Simulation summary

| Formula | Space group | Method | Result |
|---|---|---|---|
| hexagonal aluminum diboride (AlB2) | P6/mmm, No. 191 | AM05 | unit cell volume (Z = 1) 25.31 Å³; volume per atom 8.435 Å³ |
| tetragonal Ga4TaNb3O16 | I-42m, No. 121 | GGA-PBEsol | unit-cell volume 583.8 Å³; number of formula units Z 2; volume per atom 12.16 Å³ |
| hexagonal SrCu2Be3 | P6/mmm, No. 191 | r²SCAN | conventional cell volume (6 atoms) 85.32 Å³ |
| tetragonal CaFeCoP2 | I-4m2, No. 119 | GGA-PBE | unit cell volume 143.2 Å³; number of formula units Z 2; volume per atom 14.32 Å³ |
| tetragonal ordered KNa0.5Li0.5S | P-4m2, No. 115 | PET-OMat-S (machine-learned potential) | cell volume V (6 atoms) 146.8 Å³ |
| monoclinic Cs3La2ScS6 | Cm, No. 8 | r²SCAN | conventional cell volume (Z = 2) 734.0 Å³; volume per atom 30.58 Å³ |
| rhombohedral ordered GeSSe0.25Te0.75 | R3m, No. 160 | PET-MAD-S 1.6 (machine-learned potential) | volume of the unit cell (hexagonal axes, 36 atoms) 872.1 Å³ |
| rhombohedral ordered Sn0.25Ge0.75 | R3m, No. 160 | LDA | volume of the conventional unit cell (hexagonal axes) 294.9 Å³; number of atoms in the cell 12 |
| orthorhombic RuTeS | Pbca, No. 61 | r2SCAN+rVV10 | volume of the unit cell 447.8 Å³; number of atoms in the cell 24 |
| rhombohedral Na4PaU3N8 | R-3m, No. 166 | r²SCAN | unit cell volume (hexagonal axes, Z = 3) 729.6 Å³ |
| HfSi4C4Sn | Cm | PET-MAD-S 1.6 (machine-learned potential) | conventional cell volume 273.6 Å³; number of atoms in the cell 20; volume per atom 13.68 Å³ |
| La4Pd12In | Im-3m | r²SCAN | cell volume 657.2 Å³; number of formula units Z 2 |